Formula  Symmetry  Case  Method  Remark  Result
Cr (110) coating on HfO$_2$ (110) (polar orthorhombic hafnia structure)  -  -  r2SCAN+rVV10  this method failed a lab check: a work of adhesion's change between two substrates  work of separation W$_{sep}$ 2.26 J m⁻²; adhesion energy W$_{ad}$ (capped at twice the metal's surface energy) 2.26 J m⁻²; contact angle (CA) 106 degrees
cubic Ga$_6$Rh$_7$La$_4$  Im$\bar{3}$m  -  r²SCAN  -  L* value 75; redness (a*) -1; color parameter b* -5; CIELAB chroma 5
orthorhombic ZnMg$_2$Se$_2$S  Cmc2$_1$  N on the S site (N$_{S}$)  r2SCAN with HSE06 band edges  further charges may be stable  acceptor ionization energy (0/1-) 0.84 eV; E$_c$ − ε(0/1-) 2.69 eV
orthorhombic SnK$_2$Te$_3$  Cmce  -  r2SCAN+rVV10  -  Te 5s-band center vs. VBM (occupied states) -10.16 eV; Te 5p orbital occupancy per atom 4.7; Te 5p-band center vs. VBM (occupied states) -1.49 eV
orthorhombic Sc$_4$PTe$_3$  Cmmm  -  r²SCAN  -  zz component of the P electric-field-gradient tensor in its principal axis system -0.81 ×10²¹ V/m²; phosphorus electric field gradient (EFG) asymmetry parameter 0.04
Nb (100) [Im$\bar{3}$m] grown on ZrO$_2$ (100) [Pca2$_1$]  -  -  r2SCAN+rVV10  this method failed a lab check: work of separation  work of separation W$_{sep}$ 2.41 J m⁻²
orthorhombic AgPd$_5$Ca$_6$  Cmmm  neutral vacancy on the Pd sublattice (V$_{Pd}$) (site 3 of 3), 36-atom supercell, referenced to the pure elements  optB88-vdW  doubtful: it includes the strain energy of another functional's geometry  energy of formation 1.52 eV
tetragonal InAsS$_4$  I$\bar{4}$  As self-interstitial (As$_{i}$), in the growth regime where the defect forms most readily  r2SCAN+rVV10 with HSE06 band edges  further charges may be stable  defect formation energy of the +3 charge state for E$_F$ at the valence band edge -0.93 eV; defect formation energy of the +2 charge state for E$_F$ at the valence band edge -0.47 eV; defect formation energy of the +1 charge state for E$_F$ at the valence band edge 0.53 eV; defect formation energy of the 0 charge state for E$_F$ at the valence band edge 1.85 eV; defect formation energy of the -1 charge state for E$_F$ at the valence band edge 3.53 eV
tetragonal RhTiSr  P4/nmm  -  r²SCAN  -  computed energy gap 0.00 eV
monoclinic nickel metaborate  C2/c  -  HSE  -  computed energy gap 5.34 eV
rhombohedral Sn$_2$MnSe$_4$  R$\bar{3}$m  -  r2SCAN+rVV10  -  D$_{calc}$ 5.95 g/cm3; energy relative to the most stable decomposition products 32 meV atom⁻¹; atomization energy per atom 3.59 eV/atom; N(E$_F$) 0.31 per eV per atom
Cd4S2SeTe  P-4m2  -  Stillinger-Weber (force field)  -  C44 36.11 GPa; VRH Poisson's ratio 0.259; polycrystalline longitudinal sound velocity 4.164 km/s; transverse acoustic velocity v$_T$ in polycrystalline form 2.375 km/s; θ$_D$ from elastic constants 259.9 K
cubic CrPS  P2$_1$3  -  r²SCAN  -  magnetisation μ$_{0M}$ 0.71 T
PtGe (011) [Pnma] grown on PbZrO$_3$ (011) [Pbam]  -  -  r2SCAN+rVV10  -  minimum interfacial distance 1.79 angstrom; dipole-induced potential shift at the interface 0.58 eV
orthorhombic Al$_4$Ba$_7$Si$_9$  Fmm2  -  HSE  -  computed energy gap 0.00 eV
monoclinic In$_2$Ba$_2$Ge  C2/m  -  r²SCAN  -  C$_{11}$ 52.7 GPa; C$_{12}$ 20.9 GPa; C$_{13}$ 21.6 GPa; C$_{22}$ 60.6 GPa; C$_{23}$ 18.8 GPa; C$_{33}$ 54.5 GPa